Computed values

At the derived from G0W0@HSE06 level, In6As10O23 [Cm] (start: HSE06) shows a G0W0 correction to the HSE06 band gap of 0.82 eV.